Simulation summary

Compound	Space group	Case	Theory	Remark	Result
AgGeInTe4	I-4	vacancy on the Ag sublattice (V_Ag)	DD-RSH-CAM	-	transition level above valence band (0/-1) 0.03 eV; transition level below conduction band (0/-1) 1.37 eV
MgSO4·H2O	C2/c	Li incorporated on the Mg sublattice (Li_Mg)	r²SCAN with HSE06 band edges	further charges may be stable	transition level above valence band (0/-1) 2.02 eV; transition level below conduction band (0/-1) 5.65 eV
indium gallium phosphide In3GaP4	P-43m	H interstitial defect (H_i)	DD-RSH-CAM	-	transition level above valence band (+1/-1) 1.37 eV; transition level below conduction band (+1/-1) 0.25 eV
Sc3GaTe6	Cmc21	interstitial H	DFT-HSE06	-	transition level above valence band (+1/-1) 0.32 eV; transition level below conduction band (+1/-1) 0.74 eV